DFT results

Fr₂NaSbBr₆ (Fm-3m) by r²SCAN+rVV10 → electron band mass 0.46 mₑ
Ba3IrO5 (Immm) by r2SCAN → minimum iridium–oxygen bond distance d_min 1.94 angstrom, minimum barium–oxygen bond distance d_min 2.65 angstrom
Zr₅Ge₁.₅Pt₁.₅ (P6₃/mcm), configurationally random alloy by r2SCAN → energy of mixing 43.6 meV/atom, regular-solution interaction parameter 0.465 eV per shared site, net spin magnetic moment per atom 0.00 μB/atom, density ρ 8.91 g/cm3, V/V_Vegard − 1 0.4 %
Ba₂CrSe₄ (Pnma) by r²SCAN+rVV10 → VB effective density of states at room temperature 2.2e+19 per cm³, separation of the two highest valence bands in the VBM spin channel 0.00 eV, separation of the valence-band edges of the two spin channels 0.67 eV
Na₂NiCuAs₂ (P-6m2) by HSE06 → cell volume per atom 20.1 Å3/atom
MgZn₂Cr₃O₈ (R-3m) by r²SCAN+U → real part of the dielectric constant at a wavelength of 633 nm 4.1, optical dielectric constant (imaginary part, 633 nm) 0.44
tungsten mononitride (WN) (Pm-3m) by PBEsol+SOC → T_c (μ* = 0.10) 3.5 K, T_c (μ* = 0.16) 1.3 K
defect pyrochlore PbTcO₃ by r2SCAN → formation energy from the elements -1.48 eV/atom
CaRuPtGe₂ (I-4m2) by r2SCAN → EFG tensor eigenvalue V_zz for Ge -5.86 ×10²¹ V/m², (V_xx − V_yy)/V_zz at the Ge site 0.42, size of the Ge NMR quadrupolar coupling C_Q 27.8 MHz, highest Ge NQR frequency 4.56 MHz
SiAs₂O₇ (P6₃/m) by SevenNet-0+D3(BJ) (machine-learned potential) → formation energy from the elements -1.59 eV/atom
SbP₅ (P2₁/m) by r2SCAN → EFG tensor eigenvalue V_zz for Sb -11.5 ×10²¹ V/m², (V_xx − V_yy)/V_zz at the Sb site 0.89, size of the Sb NMR quadrupolar coupling C_Q 151 MHz, highest Sb NQR frequency 40.7 MHz
Co2GaGe2 (P-3m1) by r2SCAN → Co 3d PDOS per atom integrated over occupied states 8.1, normalized first moment of the occupied Co 3d projected density of states about E_F -1.76 eV, Ga 4s PDOS per atom integrated over occupied states 1.1, normalized first moment of the occupied Ga 4s projected density of states about E_F -7.37 eV, Ga 4p PDOS per atom integrated over occupied states 2.2, normalized first moment of the occupied Ga 4p projected density of states about E_F -4.69 eV
Rb₂KGa₃F₁₂ (R-3m) by r2SCAN → EFG tensor eigenvalue V_zz for Rb -2.55 ×10²¹ V/m², (V_xx − V_yy)/V_zz at the Rb site 0.00, size of the Rb NMR quadrupolar coupling C_Q 8.24 MHz, highest Rb NQR frequency 4.12 MHz, EFG tensor eigenvalue V_zz for K 2.34 ×10²¹ V/m², (V_xx − V_yy)/V_zz at the K site 0.00
MgNiTiO(PO₄)₂ (Pnma) by r²SCAN+U → on-site magnetic moment m_Ni 1.72 Bohr magnetons
NaBa2AgO4 (P4/mmm), at 600 K by r2SCAN → third-order anharmonic force in classically sampled thermal configurations as a percent of the harmonic force 25, % of heat-carrying phonon scattering from 4ph processes 15, Wigner coherence term as a percentage of total κ_L 13
Mo₃SCl₇ (P3m1) by r²SCAN+U+rVV10 → basal-plane hole effective mass 1.8 mₑ, effective mass of holes in the c direction 2.1 mₑ